Simulation summary

According to r²SCAN, a disordered solid solution of CoNiB (I4/mcm) has a mixing enthalpy of 24.8 meV atom⁻¹, a ΔH_mix/[x(1 − x)] of 0.149 eV per shared site, a net magnetic spin moment μ_spin of 0.50 μB/atom, a volumetric mass density of 8.28 g cm⁻³ and a volume expansion relative to Vegard's rule of 0.3 %. According to HSE06 + SOC, positive charge carriers (holes) in Zr2Ni2GaBi (I-42d) has a thermoelectric power (TEP) at 900 K with doping of 1e+18 per cubic centimetre of -144 uV/K, a thermoelectric power (TEP) at 900 K with doping of 1e+19 per cubic centimetre of 156 uV/K, a thermoelectric power (TEP) at 900 K with doping of 1e+20 per cubic centimetre of 346 uV/K and a thermoelectric power (TEP) at 900 K with doping of 1e+21 per cubic centimetre of 166 uV/K. At the r²SCAN level, the (010) surface of Sc2HfNbC2N2 (Cmmm) shows a surface energy σ of 1.51 J m-2. At the r²SCAN level, Cs4K3Au3O2 (Immm) shows an average QTAIM atomic volume of Cs of 39.1 Å^3, an average QTAIM atomic volume of K of 23.4 Å^3, an average QTAIM atomic volume of Au of 52.8 Å^3 and an average QTAIM atomic volume of O of 20.4 Å^3. At the r²SCAN level, Cu2SiSe2S (Cmc21) shows an occupation n_3d per Cu atom of 9.8, a centroid of the occupied Cu 3d PDOS (E_VBM = 0) of -2.07 eV, an occupation n_3p per Si atom of 2.2, an occupation n_4p per Se atom of 4.7, a centroid of the occupied Se 4p PDOS (E_VBM = 0) of -3.89 eV and an occupation n_3p per S atom of 4.6. At the r²SCAN level, Y3Rh2Cu (P-3m1) shows a volumetric mass density of 7.35 g cm⁻³, a signed distance to the hull of all other phases (positive above) of 17 meV atom⁻¹, an atomization energy per atom of 5.19 eV atom⁻¹ and a total density of states (TDOS) at EF of 0.47 per eV per atom. At the r²SCAN level, CaAu10Zn2 (Fmmm) shows a ⟨ε2^inter⟩ (800–2500 nm) of 52. At the r²SCAN+D3(BJ) level, ordered Zr0.5Ti0.5Te2 (C2/m) shows a frequency of the lowest Γ-point optical mode (negative values denote imaginary frequencies) of 55.24 cm⁻¹.